DFT results

Within DFT-r2SCAN, wolframite-type ScNbO4 (P2/c, #13) (temperature: 300 K) is found to have a phonon frequency at which cumulative κ_lat reaches 50% of the total of 89 1/cm and a phonon frequency at which cumulative κ_lat reaches 90% of the total of 276 1/cm.

Within DFT-r2SCAN, Ba2ZnTeO6 (Fm-3m) (at 600 K) is found to have a phonon frequency at which cumulative κ_lat reaches 50% of the total of 81 1/cm and a phonon frequency at which cumulative κ_lat reaches 90% of the total of 495 1/cm.

Within r2SCAN+U, spiroffite-type Co2Te3O8 (temperature: 600 K) is found to have a phonon frequency at which cumulative κ_lat reaches 50% of the total of 44 1/cm and a phonon frequency at which cumulative κ_lat reaches 90% of the total of 250 1/cm.

Within DFT-r2SCAN, BiScO3 (Pnma, #62) (temperature: 300 K) is found to have a phonon frequency at which cumulative κ_lat reaches 50% of the total of 49 1/cm and a phonon frequency at which cumulative κ_lat reaches 90% of the total of 262 1/cm.

Y(CN2)F (P21/m) (at 300 K) was studied in DFT-r2SCAN, where its phonon frequency at which cumulative κ_lat reaches 50% of the total equals 78 1/cm and its phonon frequency at which cumulative κ_lat reaches 90% of the total equals 210 1/cm.

CdGeAsP (Cc, #9) (temperature: 600 K) was studied in DFT-r2SCAN, where its phonon frequency at which cumulative κ_lat reaches 50% of the total equals 33 1/cm and its phonon frequency at which cumulative κ_lat reaches 90% of the total equals 89 1/cm.

Within DFT-r2SCAN, ordered CaSe0.2S0.8 (C2/m, #12) (temperature: 300 K) is found to have a phonon frequency at which cumulative κ_lat reaches 50% of the total of 82 1/cm and a phonon frequency at which cumulative κ_lat reaches 90% of the total of 191 1/cm.

Sr3Al2As4 (C2/c, #15) (temperature: 600 K) was studied in r2SCAN+rVV10, where its phonon frequency at which cumulative κ_lat reaches 50% of the total equals 39 1/cm and its phonon frequency at which cumulative κ_lat reaches 90% of the total equals 124 1/cm.

CaGeO3 (C2/c, #15) (temperature: 600 K) was studied in DFT-r2SCAN, where its phonon frequency at which cumulative κ_lat reaches 50% of the total equals 70 1/cm and its phonon frequency at which cumulative κ_lat reaches 90% of the total equals 284 1/cm.

Within r2SCAN+rVV10, BaV2O2F8 (P-1, #2) (temperature: 600 K) is found to have a phonon frequency at which cumulative κ_lat reaches 50% of the total of 50 1/cm and a phonon frequency at which cumulative κ_lat reaches 90% of the total of 630 1/cm.

Within DFT-r2SCAN, Na3SnSi3O9F (C2/m) (at 600 K) is found to have a phonon frequency at which cumulative κ_lat reaches 50% of the total of 55 1/cm and a phonon frequency at which cumulative κ_lat reaches 90% of the total of 308 1/cm.

buetschliite-type K2Mn(SeO3)2 (temperature: 300 K) was studied in r2SCAN+U, where its phonon frequency at which cumulative κ_lat reaches 50% of the total equals 70 1/cm and its phonon frequency at which cumulative κ_lat reaches 90% of the total equals 221 1/cm.

β-PbO2 (P42/mnm, #136) (temperature: 300 K) was studied in DFT-r2SCAN, where its phonon frequency at which cumulative κ_lat reaches 50% of the total equals 69 1/cm and its phonon frequency at which cumulative κ_lat reaches 90% of the total equals 178 1/cm.

Within r2SCAN+rVV10, Sr2Bi2O2Te3 (C2/m) (at 600 K) is found to have a phonon frequency at which cumulative κ_lat reaches 50% of the total of 35 1/cm and a phonon frequency at which cumulative κ_lat reaches 90% of the total of 126 1/cm.

K2NaBP2 (C2/m, #12) (temperature: 300 K) was studied in r2SCAN+rVV10, where its phonon frequency at which cumulative κ_lat reaches 50% of the total equals 46 1/cm and its phonon frequency at which cumulative κ_lat reaches 90% of the total equals 124 1/cm.

MgCr2Se4 (Fd-3m) (at 300 K) was studied in DFT-r2SCAN, where its phonon frequency at which cumulative κ_lat reaches 50% of the total equals 48 1/cm and its phonon frequency at which cumulative κ_lat reaches 90% of the total equals 105 1/cm.

PrAlO3 (R-3c, #167) (temperature: 600 K) was studied in DFT-r2SCAN, where its phonon frequency at which cumulative κ_lat reaches 50% of the total equals 228 1/cm and its phonon frequency at which cumulative κ_lat reaches 90% of the total equals 533 1/cm.

CaInAlS4 (Cmcm, #63) (temperature: 300 K) was studied in DFT-r2SCAN, where its phonon frequency at which cumulative κ_lat reaches 50% of the total equals 47 1/cm and its phonon frequency at which cumulative κ_lat reaches 90% of the total equals 129 1/cm.

Within r2SCAN+rVV10, K4CdCl6 (R-3c) (at 300 K) is found to have a phonon frequency at which cumulative κ_lat reaches 50% of the total of 35 1/cm and a phonon frequency at which cumulative κ_lat reaches 90% of the total of 113 1/cm.

Within DFT-r2SCAN, chalcopyrite BeSnAs2 (temperature: 600 K) is found to have a phonon frequency at which cumulative κ_lat reaches 50% of the total of 49 1/cm and a phonon frequency at which cumulative κ_lat reaches 90% of the total of 123 1/cm.

Within DFT-r2SCAN, rock-salt MgS (Fm-3m, #225) (temperature: 300 K) is found to have a phonon frequency at which cumulative κ_lat reaches 50% of the total of 145 1/cm and a phonon frequency at which cumulative κ_lat reaches 90% of the total of 249 1/cm.

alpha′-Ag3In (temperature: 300 K) was studied in DFT-r2SCAN, where its phonon frequency at which cumulative κ_lat reaches 50% of the total equals 57 1/cm and its phonon frequency at which cumulative κ_lat reaches 90% of the total equals 106 1/cm.

Within DFT-r2SCAN, double perovskite La2ZnPtO6 (temperature: 600 K) is found to have a phonon frequency at which cumulative κ_lat reaches 50% of the total of 56 1/cm and a phonon frequency at which cumulative κ_lat reaches 90% of the total of 163 1/cm.

Within DFT-r2SCAN, rhombohedral CuScO2 (temperature: 600 K) is found to have a phonon frequency at which cumulative κ_lat reaches 50% of the total of 75 1/cm and a phonon frequency at which cumulative κ_lat reaches 90% of the total of 277 1/cm.